Computed values

Compound; Space group; Method; Result
CaEu3V4O12; Pm; r²SCAN+U; "EFG tensor eigenvalue V_zz for Ca -2.30 ×10²¹ V/m²; EFG asymmetry parameter η at the Ca site 0.29; absolute value of the nuclear quadrupole coupling constant of calcium 2.27 MHz; highest NQR transition frequency for Ca 0.482 MHz"
CsPbFe2Cl8; P-1; r²SCAN+U+rVV10; "EFG tensor eigenvalue V_zz for Cs 7.17 ×10²¹ V/m²; EFG asymmetry parameter η at the Cs site 0.85; absolute value of the nuclear quadrupole coupling constant of cesium 0.595 MHz; highest NQR transition frequency for Cs 0.118 MHz; EFG tensor eigenvalue V_zz for Pb 8.00 ×10²¹ V/m²; EFG asymmetry parameter η at the Pb site 0.94"
SrPt2In4; Pnma; r²SCAN; "EFG tensor eigenvalue V_zz for Sr 4.42 ×10²¹ V/m²; EFG asymmetry parameter η at the Sr site 0.60; absolute value of the nuclear quadrupole coupling constant of strontium 32.6 MHz; highest NQR transition frequency for Sr 5.27 MHz"
NaCeCu2Cl8; P-1; r²SCAN+U; "EFG tensor eigenvalue V_zz for Na -0.50 ×10²¹ V/m²; EFG asymmetry parameter η at the Na site 0.63; absolute value of the nuclear quadrupole coupling constant of sodium 1.26 MHz; highest NQR transition frequency for Na 0.671 MHz; EFG tensor eigenvalue V_zz for Cu -9.65 ×10²¹ V/m²; EFG asymmetry parameter η at the Cu site 0.29"